Q: What does r2SCAN+rVV10 give for C$_{14}$H$_{10}$F$_{2}$N$_{2}$ (space group No. 14)?
A: The E$_{hull}$ is 338 meV per atom, the cohesive energy E$_{c}$ is 5.19 eV atom⁻¹ and the ρ is 1.52 g/cc.

Task: estimate the r2SCAN+U result for TlV(SO$_{4}$)$_{2}$ (space group No. 148).
Answer: S-site V$_{zz}$ -2.78 ×10²¹ V/m², η of the EFG at S 0.00, magnitude of the S quadrupole coupling constant 4.66 MHz and position of the highest-frequency peak in the sulfur NQR spectrum 2.33 MHz

Task: estimate the DFT (r2SCAN) result for Ag$_{2}$GaAlO$_{4}$ (space group No. 82).
Answer: optical permittivity ε$_{opt}$ 4.21, phonon contribution to the static permittivity 6.16, refraction index 2.05, linear birefringence 0.040, sub-bandgap reflectance 0.119 and electronic contribution to the polarizability 12.9 Å³ per formula unit

Q: What does DFT (r2SCAN) give for yttrium oxide hydroxide nitrate (space group No. 4)?
A: The C11 is 137 GPa, the C12 is 47.4 GPa, the C13 is 48.0 GPa, the C22 is 115 GPa, the C23 is 44.0 GPa and the C33 is 107 GPa.

Task: estimate the hybrid DFT (HSE06) result for α-potassium nitrate (space group No. 62).
Answer: calculated min. direct gap 5.00 eV and bandgap calculated with spin–orbit coupling (SOC) 5.00 eV

Task: estimate the r2SCAN-L result for TiRh2Ga (space group Fm-3m).
Answer: average DOS within approximately ±0.2 eV of the Fermi level 0.841 states/eV per atom and mean magnitude of the group velocity on the Fermi surface 2.468 10⁵ m/s

Q: What does DFT (r2SCAN) give for LaPrZr$_{2}$O$_{7}$ (space group No. 74)?
A: The hole mass along the b-axis is 1.6 m0, the effective mass of holes in the c direction is 1.9 m0 and the hole effective mass along [100] is 1.9 m0.

Task: estimate the DFT (r2SCAN) result for ScHf$_{3}$N (space group No. 31).
Answer: modulus of elasticity in shear 68 GPa and Young's modulus 173 GPa

Q: What does DFT (r2SCAN) give for NbPdPt (space group No. 44)?
A: The reflectivity at 450 nm is 54 %, the reflectivity at 550 nm is 55 %, the reflectivity at 633 nm is 55 % and the reflectivity at 650 nm is 56 %.

Q: What does r2SCAN+rVV10 give for Pr$_{4}$N$_{2}$Te$_{3}$ (space group No. 62)?
A: The electron occupation of the 5d subshell per praseodymium atom is 1.7, the band center ε_5d − E$_{VBM}$ of occupied Pr states is -2.66 eV, the electron occupation of the 2p subshell per nitrogen atom is 3.9, the band center ε_2p − E$_{VBM}$ of occupied N states is -2.31 eV, the electron occupation of the 5s subshell per tellurium atom is 1.7 and the band center ε_5s − E$_{VBM}$ of occupied Te states is -10.79 eV.

Task: estimate the r2SCAN+U result for perovskite potassium vanadium trifluoride (space group No. 221).
Answer: K$_{0}$ 75 GPa

Q: What does r2SCAN+rVV10 give for the rubidium scandium uranium selenide Rb₂Sc₂USe₆ (space group #12)?
A: The energy separation to the next valence band of the same spin is 0.00 eV.

Task: estimate the DFT (r2SCAN) result for K2Na(NH2)3 (space group P42/m).
Answer: average electron effective mass 0.49 m0

Q: What does r2SCAN, against HSE06's band edges give for the hydrogen interstitial in HgCdBe$_{2}$Te$_{4}$ (space group No. 82)?
A: The donor energy level below the bottom of the conduction band is 0.96 eV, the acceptor level above the VBM is 1.03 eV, the depth of the defect's deepest level from the nearer band edge is 0.96 eV and the E$_{f}$(H_i⁺, E$_{F}$ = E$_{VBM}$) is 1.01 eV.

Task: estimate the r2SCAN+U result for the (110) surface of SnMoF$_{5}$ (space group No. 15) (terminated by Sn over 2 F, from the bulk band edges).
Answer: surface electron affinity (EA) 2.01 eV

Task: estimate the DFT (r2SCAN) result for Ca$_{3}$Rh$_{2}$Ag (space group No. 123).
Answer: absorption cross section per unit volume of a small sphere in water from 400 to 700 nm 37 μm²/μm³ and absorption cross section per unit volume of a small sphere in water from 700 to 1350 nm 4.7 μm²/μm³